Simulation summary

formula & space group & functional & result \\
\hline
Ru2Zn6Ge & C2/m, #12 & r²SCAN & Ru–Ge nearest-neighbor distance 2.43 angstrom; nearest-neighbour spacing d(Zn–Zn) 2.53 angstrom \\
Nb6PdPt & Pm-3 & r²SCAN & nearest-neighbour spacing d(Nb–Nb) 2.57 angstrom; Nb–Pd nearest-neighbor distance 2.89 angstrom; Nb–Pt nearest-neighbor distance 2.89 angstrom \\
ordered Zr0.5Ti0.5CuGe2 & P4mm, #99 & r²SCAN & Cu–Ge nearest-neighbor distance 2.46 angstrom; nearest-neighbour spacing d(Ge–Ge) 2.64 angstrom; Ti–Ge nearest-neighbor distance 2.73 angstrom; Zr–Ge nearest-neighbor distance 2.78 angstrom \\
LiCdPS4 & I-4, #82 & r²SCAN & P–S nearest-neighbor distance 2.05 angstrom; Li–S nearest-neighbor distance 2.43 angstrom; Cd–S nearest-neighbor distance 2.55 angstrom \\
Zr6ZnBi & Pm-3, #200 & r²SCAN & nearest-neighbour spacing d(Zr–Zr) 2.72 angstrom; Zr–Zn nearest-neighbor distance 3.11 angstrom; Zr–Bi nearest-neighbor distance 3.15 angstrom \\
C8H9CuF8N4Sb & P4/nmm & r²SCAN+rVV10 & C–H nearest-neighbor distance 1.08 angstrom; H–F nearest-neighbor distance 1.13 angstrom; C–N nearest-neighbor distance 1.34 angstrom; Sb–F nearest-neighbor distance 1.89 angstrom; Cu–N nearest-neighbor distance 2.02 angstrom \\
La6GaSn2 & P-62m & r²SCAN & La–Ga nearest-neighbor distance 3.14 angstrom; La–Sn nearest-neighbor distance 3.35 angstrom \\
CuMnRuO6 & P-31c & r²SCAN+U & Mn–O nearest-neighbor distance 1.89 angstrom; Ru–O nearest-neighbor distance 1.92 angstrom; Cu–O nearest-neighbor distance 2.04 angstrom \\
Li7Nb8O24 & P1, #1 & r²SCAN & Nb–O nearest-neighbor distance 1.84 angstrom; Li–O nearest-neighbor distance 1.98 angstrom \\
ScHfAu2 & P4/mmm, #123 & r²SCAN & Hf–Au nearest-neighbor distance 2.93 angstrom; Sc–Au nearest-neighbor distance 2.93 angstrom \\
Y2Au4Al & R-3m, #166 & r²SCAN & Au–Al nearest-neighbor distance 2.70 angstrom; nearest-neighbour spacing d(Au–Au) 2.76 angstrom; Y–Au nearest-neighbor distance 2.96 angstrom \\
La6IrS5 & C2/m, #12 & r²SCAN+rVV10 & La–Ir nearest-neighbor distance 2.90 angstrom; La–S nearest-neighbor distance 2.95 angstrom \\